Simulation summary

Formula & Space group & Method & Cell volume V (Z = 2) [Å³] \\
\hline
Li$_2$O$_4$Rb$_2$Th & No. 12 & GGA-PBEsol & 303.9 \\